Formula & Symmetry & System & Theory & Result \\
\hline
AlO$_4$Ta & C2/m, no. 12 & - & r²SCAN, Reuss's bound at 300 K & Reuss bulk modulus at 300 K by r2SCAN 196.3 GPa \\
BiLaLiSb & P4/nmm, no. 129 & - & r²SCAN+rVV10 & density 7.23 g/cm³; energy above competing phases -17 meV/atom; cohesive energy 3.81 eV/atom; states at Fermi level 0.25 per eV per atom \\
Ge$_6$Rh$_7$Sc$_4$ & Im$\bar{3}$m, no. 229 & - & DFT (r2SCAN) & volume 15.8 Å³ per atom \\
tetragonal perovskite KNbO$_3$ & - & -0.8% biaxial strain parallel to (001) & HSE06@PBE & calculated smallest direct gap 4.438 eV \\
Ge$_2$Th$_6$Zn & I4/mcm, no. 140 & - & DFT (r2SCAN) & energy above competing phases 25 meV/atom \\
B2 PdBe & Pm-3m & (210) surface & DFT (r2SCAN) & surface energy 1.91 J/m² \\
CdCs$_2$Pb$_4$ & Imm2, no. 44 & - & r²SCAN+rVV10 & net magnetic moment 0.00 μB per atom \\
FeMnPt$_6$ & P4/mmm, no. 123 & -1.6% biaxial strain parallel to (100) & DFT-PBE & calculated band gap 0.00 eV \\